Q: What does AFQMC on cohesion (against r²SCAN+rVV10) give for Rb$_{2}$TeS$_{4}$ (C2/m)?
A: The auxiliary-field quantum Monte Carlo correction to the cohesive energy is -0.10 eV atom⁻¹.